First-principles data

1. Nb10MnRe (space group I4/mmm): DFT-LDA cell volume V (24 atoms) 391.3 Å³, volume per atom 16.30 Å³
2. rhombohedral Al<sub>2</sub>PSb (space group R3m): DFT (PBEsol) unit cell volume (hexagonal axes) 294.5 Å³, number of formula units Z 3
3. tetragonal Mg<sub>4</sub>CoIr<sub>3</sub>Sn<sub>4</sub> (space group I-42m): r2SCAN meta-GGA volume of the conventional unit cell 460.1 Å³, number of formula units Z 2
4. monoclinic Sr<sub>3</sub>In<sub>2</sub>P<sub>4</sub> (space group C2/c): r2SCAN meta-GGA unit cell volume (36 atoms) 981.7 Å³, volume per atom 27.27 Å³
5. orthorhombic MnVO<sub>4</sub> (space group Cmcm): r2SCAN meta-GGA cell volume (Z = 4) 279.4 Å³
6. Ni8Si7Ge (space group R3): DFT (PBEsol) cell volume (hexagonal axes) 545.1 Å³, number of atoms in the cell 48
7. tetragonal Y<sub>3</sub>Au<sub>2</sub>Zn (space group P4/mmm): r2SCAN+SOC cell volume V 136.8 Å³, number of atoms in the cell 6
8. trigonal Pb<sub>5</sub>S<sub>4</sub>Te (space group P3m1): DFT (PBEsol) volume of the unit cell (20 atoms) 682.9 Å³
9. tetragonal Hf<sub>4</sub>PtGe (space group P4/mcc): r2SCAN meta-GGA conventional cell volume (12 atoms) 234.6 Å³
10. tetragonal Mn<sub>5</sub>Co<sub>4</sub>Pd (space group P4/mmm): PET-OMat-S (machine-learned potential) volume of the conventional unit cell 123.2 Å³, number of atoms in the cell 10
11. Ga4PBi2Sb (space group R3m): PET-OMAD-S (machine-learned potential) unit-cell volume (hexagonal axes) 665.4 Å³, number of atoms in the cell 24
12. rhombohedral Li<sub>4</sub>ZnAs<sub>2</sub> (space group R-3m): PET-MAD-S 1.6 (machine-learned potential) unit cell volume (hexagonal axes) 411.6 Å³, number of atoms in the cell 21
13. MgCdZn2S4 (space group I-4): PET-OMat-S (machine-learned potential) conventional cell volume (16 atoms) 356.6 Å³, volume per atom 22.29 Å³
14. LuP₂O₄Cl (space group P4/mmm): MACE-MPA-0 (machine-learned potential) unit cell volume 99.30 Å³, number of atoms in the cell 8
15. tetragonal ScTiNbAu (space group P4mm): PET-OMat-S (machine-learned potential) unit cell volume (Z = 1) 74.28 Å³
16. monoclinic Ba<sub>3</sub>RhSe<sub>5</sub> (space group C2/m): r2SCAN meta-GGA volume of the unit cell (Z = 10) 2762 Å³, volume per atom 30.69 Å³
17. trigonal Zr<sub>6</sub>O<sub>2</sub>N (space group P-31m): r2SCAN meta-GGA unit-cell volume 145.8 Å³, number of atoms in the cell 9
18. monoclinic MnAlO<sub>2</sub>(OH)<sub>2</sub> (space group Pm): r2SCAN meta-GGA conventional cell volume 68.00 Å³, number of atoms in the cell 8
19. SrMg2SbBi (space group P3m1): MS-B86bl unit cell volume 160.2 Å³, number of atoms in the cell 5, volume per atom 32.03 Å³
20. AgGaS2 (space group R-3m): DFT (PBEsol) cell volume V (hexagonal axes) 241.6 Å³, number of atoms in the cell 12
21. InSc3N4 (space group Pmm2): r2SCAN+D3(BJ)-ATM cell volume V 108.9 Å³, number of formula units Z 1, volume per atom 13.62 Å³
22. CsCaClBr2 (space group Cmcm): DFT (PBEsol) cell volume 668.4 Å³, number of atoms in the cell 20
23. rhombohedral rubidium germanium chloride (RbGeCl<sub>3</sub>) (space group R-3): DFT (PBEsol) unit cell volume (hexagonal axes, Z = 6) 1047 Å³
24. tetragonal Sc<sub>2</sub>Cu<sub>4</sub>ZnGa<sub>3</sub> (space group P-4m2): r2SCAN meta-GGA unit cell volume (Z = 1) 155.5 Å³
25. orthorhombic LiMn<sub>2</sub>FeO<sub>4</sub> (space group Pmn2<sub>1</sub>): r2SCAN meta-GGA unit cell volume (Z = 2) 189.9 Å³
26. tetragonal Ba<sub>3</sub>Bi<sub>2</sub> (space group I-42d): r2SCAN+rVV10 volume of the unit cell 3624 Å³, number of formula units Z 16
27. trigonal MgHgTe<sub>2</sub> (space group P3m1): MACE-MPA-0 (machine-learned potential) unit cell volume 143.3 Å³, number of formula units Z 1, volume per atom 35.81 Å³
28. tetragonal CaYSbS (space group P4/mmm): DFT (PBEsol) unit cell volume (Z = 1) 104.1 Å³, volume per atom 26.02 Å³
29. Co2NiCu (space group I4/mmm): DFT (PBE) unit cell volume (Z = 2) 89.33 Å³
30. alpha-cuprous aluminum tetrachloride: PET-OMat-S (machine-learned potential) unit-cell volume 315.5 Å³, number of formula units Z 2
31. CuF (space group Cmcm): r2SCAN+U cell volume (Z = 4) 97.20 Å³, volume per atom 12.15 Å³
32. trigonal BVC<sub>2</sub> (space group P3m1): PET-OMat-S (machine-learned potential) volume of the conventional unit cell (Z = 2) 72.98 Å³